First-principles data

Q: What does r2SCAN meta-GGA give for ordered NaBa0.5Sr0.5As (space group P-4m2)?
A: The electron effective mass is 0.21 mₑ.

Task: estimate the r2SCAN meta-GGA result for Sm3Tb5N8 (space group R-3m).
Answer: electron effective mass 0.16 mₑ

Q: What does r2SCAN+rVV10 give for C18H28CoN6O12 (space group P-1)?
A: The electron effective mass is 14.00 mₑ.

Task: estimate the r2SCAN+rVV10 result for C13H10N2O3 (space group P-1).
Answer: electron effective mass 3.30 mₑ

Q: What does N12 give for LiRhSe2 (space group P-3m1) (remark: doubtful)?
A: The electron effective mass is 0.26 mₑ.

Q: What does DFT (PBEsol) give for ordered MgSi0.5Ge0.5O3 (space group R3)?
A: The electron effective mass is 0.40 mₑ.

Task: estimate the r2SCAN meta-GGA result for Gd5Lu3O12 (space group I2_12_12_1).
Answer: electron effective mass 0.57 mₑ

Task: estimate the r2SCAN meta-GGA result for Mg2BeCd3Te6 (space group P3m1) (-1.5% biaxial strain in the (0001) plane, other dimensions held).
Answer: electron effective mass 0.15 mₑ

Task: estimate the TASK result for K2ScInO4 (space group P2/m).
Answer: electron effective mass 0.50 mₑ

Task: estimate the WC result for Rb3TcO4 (space group I-42m) (+1% uniaxial strain along [100]).
Answer: electron effective mass 1.46 mₑ

Q: What does r2SCAN meta-GGA give for GeSiS4 (space group I-4)?
A: The electron effective mass is 1.00 mₑ.

Task: estimate the r2SCAN+rVV10 result for GeH2SI2 (space group Cmc2_1).
Answer: electron effective mass 0.30 mₑ

Q: What does r2SCAN+rVV10 give for Rb4Nd3SmSe8 (space group R-3m)?
A: The electron effective mass is 0.57 mₑ.

Q: What does LAK give for ordered Cd2Sn0.5Si0.5O4 (space group P2/m)?
A: The electron effective mass is 0.20 mₑ.

Task: estimate the r2SCAN meta-GGA result for CsHgAsO4 (space group P21/m).
Answer: electron effective mass 0.53 mₑ

Task: estimate the r2SCAN+rVV10 result for K2AuAlCl6 (space group C2).
Answer: electron effective mass 0.93 mₑ

Q: What does r2SCAN meta-GGA give for Cu2OCl2 (space group Fddd)?
A: The electron effective mass is 12.00 mₑ.

Q: What does r2SCAN+U give for K2CrF5 (space group C2/c)?
A: The electron effective mass is 3.00 mₑ.

Task: estimate the r2SCAN+rVV10 result for BaLaSb2S6 (space group P2_1/c).
Answer: electron effective mass 0.70 mₑ

Task: estimate the r2SCAN+rVV10 result for C4H12FeN10S4 (space group P-1).
Answer: electron effective mass 1.90 mₑ

Q: What does r2SCAN meta-GGA give for ordered Mg0.5Hg0.25Cd0.25S (space group I-42m)?
A: The electron effective mass is 0.23 mₑ.

Q: What does mBJ give for rocksaline MgWN2?
A: The electron effective mass is 0.49 mₑ.

Task: estimate the r2SCAN+rVV10 result for KCu2HfBr8 (space group P-1).
Answer: electron effective mass 8.60 mₑ

Task: estimate the r2SCAN+U result for PbZnCoF6 (space group P-31c).
Answer: electron effective mass 12.00 mₑ

Q: What does r2SCAN meta-GGA give for Sr2MoO5 (space group C2/m)?
A: The electron effective mass is 8.90 mₑ.

Q: What does r2SCAN+rVV10 give for PaNBr (space group R-3m)?
A: The electron effective mass is 9.40 mₑ.

Task: estimate the r2SCAN meta-GGA result for SrZnPF (space group P4/nmm).
Answer: electron effective mass 0.27 mₑ

Q: What does r2SCAN+rVV10 give for Cs2PdAs2 (space group Cmcm)?
A: The electron effective mass is 0.83 mₑ.

Q: What does r2SCAN+rVV10 give for C10H15NO2 (space group P-1)?
A: The electron effective mass is 22.00 mₑ.

Q: What does r2SCAN+rVV10 give for C14H12N2O2 (space group P2_1/c)?
A: The electron effective mass is 6.10 mₑ.

Task: estimate the r2SCAN meta-GGA result for Rb2SeSO5 (space group P1) (remark: doubtful: two programs disagree under PBEsol).
Answer: electron effective mass 3.94 mₑ

Q: What does r2SCAN+rVV10 give for Ba3As4O (space group P21/c)?
A: The electron effective mass is 0.87 mₑ.